DFT results

According to Stillinger-Weber (force field), Cd₂SSe (space group I4̄2d, tetragonal) has a unit cell volume of 419.6 Å³ and a number of atoms in the cell of 16.
At the r²SCAN level, SrNi4Au8 (space group I4/mmm) shows a unit cell volume of 433.4 Å³ and a number of formula units Z of 2.
According to HSE, WOsNaO₆ (space group R3, rhombohedral) has a unit cell volume (hexagonal axes) of 327.8 Å³, a number of formula units Z of 3 and a volume per atom of 12.14 Å³.
According to SOGGA, ScP (scandium phosphide) (space group P6̄m2, hexagonal) has a unit cell volume (2 atoms) of 37.53 Å³.
At the GGA-PBEsol level, Pb7Se3Te4 (space group R3m) shows a unit cell volume (hexagonal axes, 42 atoms) of 1310 Å³.
At the r²SCAN level, Cd3Zn2S4Se (space group R3m) shows a unit cell volume (hexagonal axes) of 707.8 Å³ and a number of formula units Z of 3.
According to SevenNet-l3i5 (machine-learned potential), TiZr₂HfO₈ (space group P4̄m2, tetragonal) has a unit cell volume of 134.8 Å³ and a number of formula units Z of 1.
At the DFT-LDA level, rock-salt lanthanum phosphide shows a unit cell volume of 209.4 Å³ and a number of formula units Z of 4.
At the GGA-PBE level, RuHfSr₂O₆ (space group P4/mmm, tetragonal) shows a unit cell volume (10 atoms) of 133.5 Å³ and a volume per atom of 13.35 Å³.
At the GGA-PBEsol level, GaNiTi₄N₂ (space group P6̄m2, hexagonal) shows a unit cell volume (8 atoms) of 96.85 Å³.
At the PET-OMat-S (machine-learned potential) level, Ta₂B (ditantalum boride) (space group I4/mcm, tetragonal) shows a unit cell volume of 165.4 Å³, a number of formula units Z of 4 and a volume per atom of 13.79 Å³.
At the GGA-PBE level, rock-salt zinc sulfide shows a unit cell volume of 131.6 Å³ and a number of atoms in the cell of 8.
At the GGA-PBEsol level, Ti5CoZn4 (space group P4/mmm) shows a unit cell volume of 144.3 Å³ and a number of formula units Z of 1.
At the r²SCAN level, HgMg₇O₈ (space group Pmmm, orthorhombic) shows a unit cell volume of 160.6 Å³, a number of formula units Z of 1 and a volume per atom of 10.04 Å³.
According to r²SCAN+D3(BJ)-ATM, Na₃AsS₄ (sodium thioarsenate) (space group I4̄3m, cubic) has a unit cell volume of 340.4 Å³ and a number of formula units Z of 2.
At the r²SCAN level, anatase-type TaNO shows a unit cell volume of 157.8 Å³, a number of formula units Z of 4 and a volume per atom of 13.15 Å³.